Computed values

Ni4SbAs3 [Cmcm] by PBEsol → total magnetic moment 0.00 μB/formula unit
CrAu5 [Cmmm] by TM (remark: other calculations of this phase find no net moment) → magnetic moment 4.22 μB per formula unit
Ac2MgSb4 [P-4m2] by r2SCAN+rVV10 → magnetic moment per formula unit 0.00 μB
Sc4AlN5 [Pmn21] by r2SCAN → total magnetic moment 0.00 μB per formula unit
Y6GaSb2 [P-62m] by r2SCAN+rVV10 → magnetic moment per formula unit 5.93 μB
NaFeS2 [I4/mcm] by r2SCAN → magnetic moment 0.00 μB per formula unit
PbBiFeTiO6 [Imm2] by r2SCAN+U → net magnetic moment 0.00 μB per formula unit
V2CAs [P63/mmc] by r2SCAN → total spin moment per formula unit 0.00 μB
bismuth orthoborate [R-3c] by r2SCAN+rVV10 → total magnetic moment per formula unit 0.00 μB
HgZn15Nb8N24 [P1] by r2SCANh → net moment 0.00 μB/formula unit
Co8(BO4)(PO4)3F4 [P1] by r2SCAN+U → magnetic moment 0.00 μB/formula unit
AgTcO4 [I41/amd] by r2SCAN+rVV10 → total magnetic moment 0.00 μB per formula unit
Mo19N27 [P31m] by r2SCAN → net moment 0.00 μB per formula unit
Al2TeS2 [I41md] by HSEsol → magnetic moment 0.00 μB per formula unit
Hg4Te2SeS [I-42m] by r2SCAN+rVV10 → net magnetic moment per formula unit 0.00 μB
OsOCl2 [Immm] by r2SCAN+rVV10 → net magnetic moment per formula unit 0.00 μB
Ti2WB4 [Imm2] by r2SCAN → magnetic moment 0.00 μB/formula unit
HgSnS3 [C2221] by r2SCAN → net moment 0.00 μB per formula unit
LaCuI [C2/m] by r2SCAN+rVV10 → total spin moment per formula unit 0.00 μB
Cr7Ga [I4/mmm] by rMS-RPBEl → total spin moment per formula unit 0.00 μB
MnIr3 [Cmcm] by r2SCAN → magnetic moment per formula unit 0.00 μB
CsMnO2 [Pnma] by HSE06 → magnetic moment 4.0 μB/formula unit
ZnAlON [Pmc21] by r2SCAN → magnetic moment 0.00 μB/formula unit
K2Ni6O7 [P42/mnm] by PBE+U → total magnetic moment per formula unit 0.00 μB